DFT results

With DFT (r2SCAN), we obtain for Cu4GaSn (space group Cmcm) an EFG Vzz (Ga) of 4.49 ×10²¹ V/m², an EFG asymmetry parameter η at the Ga site of 0.26, a Ga NQCC (absolute value) of 18.6 MHz, a Ga NQR frequency ν_NQR (highest line) of 9.40 MHz, an EFG Vzz (Sn) of -14.7 ×10²¹ V/m² and an EFG asymmetry parameter η at the Sn site of 0.15.
Calculations on Mg2HfTaN4 (space group P2/m) with DFT (r2SCAN) yield an EFG Vzz (Hf) of 1.83 ×10²¹ V/m², an EFG asymmetry parameter η at the Hf site of 0.14, a Hf NQCC (absolute value) of 149 MHz, a Hf NQR frequency ν_NQR (highest line) of 31.9 MHz, an EFG Vzz (Ta) of 5.25 ×10²¹ V/m² and an EFG asymmetry parameter η at the Ta site of 0.69.
Calculations on LiCaBiF6 (space group P-31c) with DFT (r2SCAN) yield an EFG Vzz (Li) of -0.043 ×10²¹ V/m², an EFG asymmetry parameter η at the Li site of 0.00, a Li NQCC (absolute value) of 0.041 MHz, a Li NQR frequency ν_NQR (highest line) of 0.021 MHz, an EFG Vzz (Ca) of 1.92 ×10²¹ V/m² and an EFG asymmetry parameter η at the Ca site of 0.00.
With r2SCAN+U, we obtain for Sr6MgW4O18 (space group P1) an EFG Vzz (Mg) of 1.42 ×10²¹ V/m², an EFG asymmetry parameter η at the Mg site of 0.53, a Mg NQCC (absolute value) of 6.83 MHz and a Mg NQR frequency ν_NQR (highest line) of 1.95 MHz.
Calculations on SnNbTe2 (space group P-6m2) with r2SCAN+rVV10 yield an EFG Vzz (Te) of 2.38 ×10²¹ V/m² and an EFG asymmetry parameter η at the Te site of 0.00.
Calculations on Na3Mg2MoO6 (space group C2/m) with r2SCAN+U yield an EFG Vzz (Mg) of 0.66 ×10²¹ V/m², an EFG asymmetry parameter η at the Mg site of 0.81, a Mg NQCC (absolute value) of 3.19 MHz, a Mg NQR frequency ν_NQR (highest line) of 0.870 MHz, an EFG Vzz (Mo) of 6.89 ×10²¹ V/m² and an EFG asymmetry parameter η at the Mo site of 0.33.
Calculations on Ce2VCdAs2O2 (space group P-4m2) with DFT (r2SCAN) yield an EFG Vzz (V) of 1.05 ×10²¹ V/m², a V NQCC (absolute value) of 1.32 MHz, a V NQR frequency ν_NQR (highest line) of 0.283 MHz, an EFG Vzz (Cd) of 3.90 ×10²¹ V/m² and an EFG asymmetry parameter η at the Cd site of 0.00.
With DFT (r2SCAN), we obtain for LiLa2NbO6 (space group P21/c) an EFG Vzz (Li) of -0.042 ×10²¹ V/m², an EFG asymmetry parameter η at the Li site of 0.39, a Li NQCC (absolute value) of 0.041 MHz, a Li NQR frequency ν_NQR (highest line) of 0.021 MHz, an EFG Vzz (La) of -11.4 ×10²¹ V/m² and an EFG asymmetry parameter η at the La site of 0.28.
With r2SCAN+rVV10, we obtain for CsK2PdO2 (space group Pnnm) an EFG Vzz (Cs) of 17.3 ×10²¹ V/m², an EFG asymmetry parameter η at the Cs site of 0.20, a Cs NQCC (absolute value) of 1.44 MHz, a Cs NQR frequency ν_NQR (highest line) of 0.307 MHz, an EFG Vzz (K) of 3.91 ×10²¹ V/m² and an EFG asymmetry parameter η at the K site of 0.14.
Calculations on ZrSn(PO4)2 (space group C2/m) with DFT (r2SCAN) yield an EFG Vzz (Zr) of -8.46 ×10²¹ V/m², an EFG asymmetry parameter η at the Zr site of 0.25, a Zr NQCC (absolute value) of 36.0 MHz, a Zr NQR frequency ν_NQR (highest line) of 10.7 MHz, an EFG Vzz (Sn) of -9.78 ×10²¹ V/m² and an EFG asymmetry parameter η at the Sn site of 0.50.
Calculations on Sb2AsSe2 (space group C2/m) with r2SCAN+rVV10 yield an EFG Vzz (As) of -9.66 ×10²¹ V/m², an EFG asymmetry parameter η at the As site of 0.67, an As NQCC (absolute value) of 72.6 MHz and an As NQR frequency ν_NQR (highest line) of 38.9 MHz.
Calculations on SrSn2Bi (space group P4/mmm) with r2SCAN+rVV10 yield an EFG Vzz (Sr) of 1.12 ×10²¹ V/m², an EFG asymmetry parameter η at the Sr site of 0.00, a Sr NQCC (absolute value) of 8.27 MHz, a Sr NQR frequency ν_NQR (highest line) of 1.38 MHz, an EFG Vzz (Sn) of 14.4 ×10²¹ V/m² and an EFG asymmetry parameter η at the Sn site of 0.43.
Calculations on Y3Rh2In4 (space group P-6) with DFT (r2SCAN) yield an EFG Vzz (Y) of 1.86 ×10²¹ V/m² and an EFG asymmetry parameter η at the Y site of 0.66.
Calculations on Sn6TaOF15 (space group Cc) with DFT (r2SCAN) yield an EFG Vzz (Ta) of -15.3 ×10²¹ V/m², an EFG asymmetry parameter η at the Ta site of 0.24, a Ta NQCC (absolute value) of 1173 MHz, a Ta NQR frequency ν_NQR (highest line) of 250 MHz, an EFG Vzz (O) of 2.70 ×10²¹ V/m² and an EFG asymmetry parameter η at the O site of 0.56.
With r2SCAN+U, we obtain for Li4NiPtO6 (space group C2) an EFG Vzz (Ni) of 0.53 ×10²¹ V/m², an EFG asymmetry parameter η at the Ni site of 0.53, a Ni NQCC (absolute value) of 2.07 MHz and a Ni NQR frequency ν_NQR (highest line) of 1.08 MHz.
Calculations on SrMgAg (space group Pnma) with DFT (r2SCAN) yield an EFG Vzz (Sr) of 2.83 ×10²¹ V/m², an EFG asymmetry parameter η at the Sr site of 0.51, a Sr NQCC (absolute value) of 20.8 MHz, a Sr NQR frequency ν_NQR (highest line) of 3.40 MHz, an EFG Vzz (Mg) of -0.35 ×10²¹ V/m² and an EFG asymmetry parameter η at the Mg site of 0.54.
Calculations on CaAg2RuF8 (space group P2/m) with DFT (r2SCAN) yield an EFG Vzz (Ag) of 7.61 ×10²¹ V/m², an EFG asymmetry parameter η at the Ag site of 0.27, an EFG Vzz (Ca) of -4.88 ×10²¹ V/m², an EFG asymmetry parameter η at the Ca site of 0.99, a Ca NQCC (absolute value) of 4.82 MHz and a Ca NQR frequency ν_NQR (highest line) of 0.924 MHz.
With r2SCAN+rVV10, we obtain for K3CeY2S6 (space group C2/m) an EFG Vzz (Y) of 1.89 ×10²¹ V/m² and an EFG asymmetry parameter η at the Y site of 0.01.
Calculations on La2PdGe3 (space group Imm2) with DFT (r2SCAN) yield an EFG Vzz (Pd) of 14.6 ×10²¹ V/m², an EFG asymmetry parameter η at the Pd site of 0.27, a Pd NQCC (absolute value) of 234 MHz and a Pd NQR frequency ν_NQR (highest line) of 69.1 MHz.
Calculations on RbAgHgBr5 (space group C2/c) with r2SCAN+rVV10 yield an EFG Vzz (Rb) of -2.93 ×10²¹ V/m², an EFG asymmetry parameter η at the Rb site of 0.89, a Rb NQCC (absolute value) of 9.47 MHz and a Rb NQR frequency ν_NQR (highest line) of 5.32 MHz.
Calculations on NiIr2F8 (space group C2/m) with r2SCAN+U yield an EFG Vzz (Ni) of -4.35 ×10²¹ V/m², a Ni NQCC (absolute value) of 17.1 MHz and a Ni NQR frequency ν_NQR (highest line) of 8.54 MHz.
With DFT (r2SCAN), we obtain for Y2IrGa3 (space group P63/mmc) an EFG Vzz (Y) of 1.62 ×10²¹ V/m², an EFG asymmetry parameter η at the Y site of 0.00, an EFG Vzz (Ga) of -7.46 ×10²¹ V/m², an EFG asymmetry parameter η at the Ga site of 0.25, a Ga NQCC (absolute value) of 30.9 MHz and a Ga NQR frequency ν_NQR (highest line) of 15.6 MHz.
Calculations on RaLa2ZnO5 (space group I4/mcm) with DFT (r2SCAN) yield an EFG Vzz (Zn) of -5.87 ×10²¹ V/m², an EFG asymmetry parameter η at the Zn site of 0.00, a Zn NQCC (absolute value) of 17.3 MHz and a Zn NQR frequency ν_NQR (highest line) of 5.20 MHz.
Calculations on CaLa4Mg2 (space group R-3m) with DFT (r2SCAN) yield an EFG Vzz (Ca) of -0.34 ×10²¹ V/m², an EFG asymmetry parameter η at the Ca site of 0.00, a Ca NQCC (absolute value) of 0.337 MHz, a Ca NQR frequency ν_NQR (highest line) of 0.072 MHz, an EFG Vzz (Mg) of -0.22 ×10²¹ V/m² and an EFG asymmetry parameter η at the Mg site of 0.00.